Calculated properties

formula	space group	theory	result
monoclinic lithium thallium strontium oxide (LiTlSr2O4)	P2/m, no. 10	DFT-r2SCAN	volume of the conventional unit cell 118.1 Å³; number of atoms in the cell 8
tetragonal ordered Cs0.5Rb0.5SrP	P4mm, no. 99	LC-ωPBE	volume of the conventional unit cell (6 atoms) 224.4 Å³
cubic HfNiPb intermetallic	F-43m, no. 216	OFR2	volume of the conventional unit cell 229.3 Å³; number of formula units Z 4; volume per atom 19.11 Å³
orthorhombic calcium beryllium fluoride (Ca2BeF6)	Immm, no. 71	SevenNet-0 (machine-learned potential)	volume of the conventional unit cell (18 atoms) 221.5 Å³
B2 AuMg	Pm-3m, no. 221	EAM (force field)	volume of the conventional unit cell (2 atoms) 38.17 Å³; volume per atom 19.09 Å³
monoclinic GaAlS2F2	Pm, no. 6	rVV10	volume of the conventional unit cell 116.7 Å³; number of formula units Z 1
wurtzite ZnS	P63mc	DFT (LDA)	volume of the conventional unit cell 74.86 Å³; number of atoms in the cell 4
tetragonal NbCu3Bi10 intermetallic	I4/m, no. 87	r2SCAN+U	volume of the conventional unit cell (Z = 4) 1555 Å³
monoclinic cesium rubidium potassium iodide (CsRbK2I4)	P2/m, no. 10	DFT-PBEsol	volume of the conventional unit cell 379.5 Å³; number of formula units Z 1
hexagonal hafnium molybdenum nitride (HfMoN2)	P-6m2, no. 187	DFT-PBE	volume of the conventional unit cell 43.45 Å³; number of atoms in the cell 4
wurtzite CdTe	P6_3mc, no. 186	DFT (LDA)	volume of the conventional unit cell 130.4 Å³; number of atoms in the cell 4
orthorhombic Ge2CO6	C222, no. 21	DFT-r2SCAN	volume of the conventional unit cell (18 atoms) 233.9 Å³; volume per atom 12.99 Å³
VCrPt6	P4/mmm	DFT-PBEsol	volume of the conventional unit cell 115.5 Å³; number of formula units Z 1; volume per atom 14.44 Å³
orthorhombic Ta3SbSe10	Pmm2, no. 25	SevenNet-l3i5 (machine-learned potential)	volume of the conventional unit cell (Z = 1) 439.8 Å³
tetragonal hafnium antimonide (HfSb2)	I4/mcm, no. 140	PET-OMat-S (machine-learned potential)	volume of the conventional unit cell (12 atoms) 292.4 Å³
tetragonal RuCs2F2I4	I4/mmm, no. 139	DFT-PBEsol	volume of the conventional unit cell (Z = 2) 682.2 Å³